Calculated properties

1. rhombohedral AgSe (R$\bar{3}$m): r²SCAN with spin-orbit coupling signed inversion gap at the r2SCAN level (positive if normal, negative if inverted) -1.55 eV